* Co5Ge3 [C2/c, monoclinic]: r²SCAN+DMFT at 600 K with a fixed double counting magnetic ions' share of the states at the poorer edge of the gap by DMFT, taken as 0 if there is no gap or a wide band sets it 0.00 %
* Rb3Sn4Br12 [Im-3, cubic]: r²SCAN+rVV10 band centre from the Fermi level (filled shells, Br 4p) -2.73 eV
* Pr2O2Te (101) surface [I4/mmm, tetragonal], Pr-terminated, with O beneath, from the bulk band edges: r2SCAN (remark: 4f levels left out) surface ionization energy 2.94 eV
* Ba2Ir3O8 [C2/m, monoclinic], under biaxial strain of +2.4% in the (001) plane: MACE-MPA-0 (machine-learned potential) volume 15.9 Å³ per atom
* ZrTaSeTe3 [P3m1, trigonal]: rev-vdW-DF2 (remark: without LO-TO splitting) highest zone-center phonon frequency 246 cm⁻¹
* Ca3Pd2Zn9 [Immm, orthorhombic]: r2SCAN colour CIELAB (L*) 89, colour CIELAB (a*) -3, colour CIELAB (b*) 8, colour CIELAB (C*) 9
* FePdTeO6 (101) surface [P42nm, tetragonal], O-terminated, with Pd beneath, from the bulk band edges: HSE06 surface electron affinity 4.80 eV
* Cu2ZrTe3 [C2/m, monoclinic]: r²SCAN+rVV10 calculated band gap with spin-orbit coupling 0.00 eV
* VHTe2 [R3m, rhombohedral]: r²SCAN+rVV10 quadrupole coupling size (H) 0.028 MHz, highest NQR line (H) 0.021 MHz
* Hg3GeS2F6 [P-3m1, trigonal]: r²SCAN+rVV10 shifted to the HSE06 gap refractive index at 589 nm (across c) 2.11, refractive index at 589 nm (along c) 1.88
* SrMg2Zn2In2 [R-3m, rhombohedral]: r2SCAN field gradient Vzz (Sr) -0.44 ×10²¹ V/m², field gradient's asymmetry (Sr) 0.00, quadrupole coupling size (Sr) 3.21 MHz, highest NQR line (Sr) 0.535 MHz, field gradient Vzz (Mg) -0.05 ×10²¹ V/m², field gradient's asymmetry (Mg) 0.00
* BeSi2C3 [P63/mmc, hexagonal]: HSE06 calculated band gap 1.62 eV
* 15R-SiC [R3m, rhombohedral], electron transport: HSE06+SOC highest power factor over relaxation time (300 K) 8.5 ×10¹⁰ W/(m K² s), highest power factor over relaxation time (600 K) 23 ×10¹⁰ W/(m K² s), highest power factor over relaxation time (900 K) 40 ×10¹⁰ W/(m K² s)
* Cs2Ag2PbF6 [C2/m, monoclinic]: r2SCAN electron density of states mass 1.9 m_e, effective density of conduction states at 300 K 6.5e+19 per cm³, distance to the next conduction band 1.42 eV, hole mass 3.3 m_e, hole density of states mass 7.3 m_e, effective density of valence states at 300 K 4.9e+20 per cm³
* Al7N4Sb3 [R3m, rhombohedral]: r²SCAN+rVV10 calculated band gap 0.00 eV
* SrYAuTeSe2 [Cmcm, orthorhombic]: r²SCAN+rVV10 shifted to the HSE06 gap calculated onset above band gap 0.25 eV, onset of direct absorption at 10 per μm 2.88 eV, direct absorption at 589 nm 2.4 per μm, efficiency of an ideal solar cell 0.5 μm thick by direct absorption 23.2 %